At the HSE06+D3 level, CrOF [Pmmn, #59] (temperature: 300) shows a relative contribution of four-phonon processes to the scattering of heat-carrying modes at 300 K, from the Boltzmann transport equation with HSE06 of 8.0 % and a phonon mean-free-path at a normalised accumulated thermal conductivity of 0.5 at 300 K (Peierls–Boltzmann equation, HSE06) of 85.9 nm.

At the hybrid DFT (HSE06) level, monoclinic NaNiO$_2$ (temperature: 300) shows a relative contribution of four-phonon processes to the scattering of heat-carrying modes at 300 K, from the Boltzmann transport equation with HSE06 of 9.6 % and a phonon mean-free-path at a normalised accumulated thermal conductivity of 0.5 at 300 K (Peierls–Boltzmann equation, HSE06) of 18.1 nm.

At the hybrid DFT (HSE06) level, MoO(SO$_4$) [P2$_1$/m, #11] (temperature: 300) shows a relative contribution of four-phonon processes to the scattering of heat-carrying modes at 300 K, from the Boltzmann transport equation with HSE06 of 39.2 % and a phonon mean-free-path at a normalised accumulated thermal conductivity of 0.5 at 300 K (Peierls–Boltzmann equation, HSE06) of 13.2 nm.